Calculated properties

Formula, Space group, Theory, Result
EuAg₄Sb₂, R-3m, r2SCAN meta-GGA, hull distance 4 meV per atom; E_coh per atom 3.05 eV per atom; electronic density of states at the Fermi level N(E_F) 0.24 per eV per atom; bare linear specific-heat coefficient γ_b 3.99 mJ/(mol K²); crystallographic density D_x 8.62 g/cc; formation energy per atom including spin-orbit coupling -0.366 eV per atom
ScHf2TiN4, P2/m, r2SCAN meta-GGA, hull distance 33 meV per atom; E_coh per atom 7.06 eV per atom; electronic density of states at the Fermi level N(E_F) 0.30 per eV per atom; bare linear specific-heat coefficient γ_b 5.68 mJ/(mol K²); crystallographic density D_x 9.50 g/cc; formation energy per atom including spin-orbit coupling -1.986 eV per atom
TiPtGa2, Cmcm, r2SCAN meta-GGA, hull distance 68 meV per atom; E_coh per atom 4.68 eV per atom; electronic density of states at the Fermi level N(E_F) 0.40 per eV per atom; bare linear specific-heat coefficient γ_b 3.80 mJ/(mol K²); crystallographic density D_x 10.01 g/cc; formation energy per atom including spin-orbit coupling -0.657 eV per atom
Rh₄CuGa₃, R-3m, r2SCAN meta-GGA, hull distance 0.0 meV per atom; E_coh per atom 4.90 eV per atom; electronic density of states at the Fermi level N(E_F) 0.34 per eV per atom; bare linear specific-heat coefficient γ_b 6.32 mJ/(mol K²); crystallographic density D_x 10.7 g/cc
YZrZn₄, F-43m, r2SCAN meta-GGA, hull distance 92 meV per atom; E_coh per atom 2.94 eV per atom; electronic density of states at the Fermi level N(E_F) 0.71 per eV per atom; bare linear specific-heat coefficient γ_b 9.96 mJ/(mol K²); crystallographic density D_x 6.88 g/cc
ScMg₂Zn₃, P4/mmm, r2SCAN meta-GGA, hull distance 64 meV per atom; E_coh per atom 2.17 eV per atom; electronic density of states at the Fermi level N(E_F) 0.41 per eV per atom; bare linear specific-heat coefficient γ_b 5.82 mJ/(mol K²); crystallographic density D_x 4.55 g/cc
BaTiSeS₂, C222₁, r2SCAN meta-GGA, hull distance 9 meV per atom; E_coh per atom 4.91 eV per atom; electronic density of states at the Fermi level N(E_F) 0.012 per eV per atom; bare linear specific-heat coefficient γ_b 0.15 mJ/(mol K²); crystallographic density D_x 4.47 g/cc
Na₃Ca(BO₃)₂, P-3m1, r2SCAN meta-GGA, hull distance 82 meV per atom; E_coh per atom 5.24 eV per atom; electronic density of states at the Fermi level N(E_F) 0.32 per eV per atom; bare linear specific-heat coefficient γ_b 9.0 mJ/(mol K²); crystallographic density D_x 2.45 g/cc
Sr₃Ag₂Sn₂, Pbcm, r2SCAN meta-GGA, hull distance 6 meV per atom; E_coh per atom 3.10 eV per atom; electronic density of states at the Fermi level N(E_F) 0.05 per eV per atom; bare linear specific-heat coefficient γ_b 0.77 mJ/(mol K²); crystallographic density D_x 5.68 g/cc; formation energy per atom including spin-orbit coupling -0.581 eV per atom
Na₃Tc₂O₆, C2/m, r2SCAN meta-GGA, hull distance 42 meV per atom; E_coh per atom 4.74 eV per atom; electronic density of states at the Fermi level N(E_F) 0.16 per eV per atom; bare linear specific-heat coefficient γ_b 4.1 mJ/(mol K²); crystallographic density D_x 4.43 g/cc
CoNi₆Zn, P4/mmm, r2SCAN meta-GGA, hull distance 5 meV per atom; E_coh per atom 4.33 eV per atom; electronic density of states at the Fermi level N(E_F) 0.69 per eV per atom; bare linear specific-heat coefficient γ_b 12.96 mJ/(mol K²); crystallographic density D_x 9.16 g/cc
LiCeCuCl₆, P-1, r2SCAN meta-GGA, hull distance 77 meV per atom; E_coh per atom 3.75 eV per atom; electronic density of states at the Fermi level N(E_F) 0.92 per eV per atom; bare linear specific-heat coefficient γ_b 19.53 mJ/(mol K²); crystallographic density D_x 3.20 g/cc
ZrCu₂Zn₁₀, Fmmm, r2SCAN meta-GGA, hull distance 3 meV per atom; E_coh per atom 2.35 eV per atom; electronic density of states at the Fermi level N(E_F) 0.24 per eV per atom; bare linear specific-heat coefficient γ_b 7.4 mJ/(mol K²); crystallographic density D_x 7.89 g/cc
YNi₂Al, P6₃/mmc, r2SCAN meta-GGA, hull distance 5 meV per atom; E_coh per atom 4.81 eV per atom; electronic density of states at the Fermi level N(E_F) 0.52 per eV per atom; bare linear specific-heat coefficient γ_b 4.88 mJ/(mol K²); crystallographic density D_x 5.86 g/cc
Ca₄PtCu, C2/c, r2SCAN meta-GGA, hull distance 73 meV per atom; E_coh per atom 3.38 eV per atom; electronic density of states at the Fermi level N(E_F) 0.53 per eV per atom; bare linear specific-heat coefficient γ_b 7.44 mJ/(mol K²); crystallographic density D_x 4.03 g/cc; formation energy per atom including spin-orbit coupling -0.379 eV per atom
ScAl, Pbam, r2SCAN meta-GGA, hull distance 0.0 meV per atom; E_coh per atom 4.29 eV per atom; electronic density of states at the Fermi level N(E_F) 0.53 per eV per atom; bare linear specific-heat coefficient γ_b 2.50 mJ/(mol K²); crystallographic density D_x 3.08 g/cc
Mn₃Pd₂Pt₃, Cmmm, r2SCAN meta-GGA, hull distance 14 meV per atom; E_coh per atom 4.94 eV per atom; electronic density of states at the Fermi level N(E_F) 0.46 per eV per atom; bare linear specific-heat coefficient γ_b 8.72 mJ/(mol K²); crystallographic density D_x 13.46 g/cc; formation energy per atom including spin-orbit coupling -0.559 eV per atom
Sr₄NTe₂, I4/mmm, r²SCAN+rVV10, hull distance 102 meV per atom; E_coh per atom 3.90 eV per atom; electronic density of states at the Fermi level N(E_F) 0.40 per eV per atom; bare linear specific-heat coefficient γ_b 6.65 mJ/(mol K²); crystallographic density D_x 4.77 g/cc; formation energy per atom including spin-orbit coupling -1.379 eV per atom
AgRuO₃, Pmmm, r2SCAN meta-GGA, hull distance 14 meV per atom; E_coh per atom 4.33 eV per atom; electronic density of states at the Fermi level N(E_F) 0.46 per eV per atom; bare linear specific-heat coefficient γ_b 5.45 mJ/(mol K²); crystallographic density D_x 7.12 g/cc
Sr₂PtAu, Amm2, r2SCAN meta-GGA, hull distance 8 meV per atom; E_coh per atom 4.04 eV per atom; electronic density of states at the Fermi level N(E_F) 0.39 per eV per atom; bare linear specific-heat coefficient γ_b 3.64 mJ/(mol K²); crystallographic density D_x 8.47 g/cc; formation energy per atom including spin-orbit coupling -0.833 eV per atom
Mg6Sb2N, Fm-3m, r2SCAN meta-GGA, hull distance 112 meV per atom; E_coh per atom 2.69 eV per atom; electronic density of states at the Fermi level N(E_F) 0.50 per eV per atom; bare linear specific-heat coefficient γ_b 10.62 mJ/(mol K²); crystallographic density D_x 3.84 g/cc; formation energy per atom including spin-orbit coupling -0.451 eV per atom
Ca₈Pd₃Pt₂, Cmmm, r2SCAN meta-GGA, hull distance 36 meV per atom; E_coh per atom 3.79 eV per atom; electronic density of states at the Fermi level N(E_F) 0.32 per eV per atom; bare linear specific-heat coefficient γ_b 9.8 mJ/(mol K²); crystallographic density D_x 5.04 g/cc; formation energy per atom including spin-orbit coupling -0.666 eV per atom
YSc₇, Immm, r2SCAN meta-GGA, hull distance 51 meV per atom; E_coh per atom 3.99 eV per atom; electronic density of states at the Fermi level N(E_F) 0.90 per eV per atom; bare linear specific-heat coefficient γ_b 17.04 mJ/(mol K²); crystallographic density D_x 3.21 g/cc
SrNi₂Pt, R-3m, r2SCAN meta-GGA, hull distance 114 meV per atom; E_coh per atom 4.53 eV per atom; electronic density of states at the Fermi level N(E_F) 0.64 per eV per atom; bare linear specific-heat coefficient γ_b 6.00 mJ/(mol K²); crystallographic density D_x 8.55 g/cc; formation energy per atom including spin-orbit coupling -0.334 eV per atom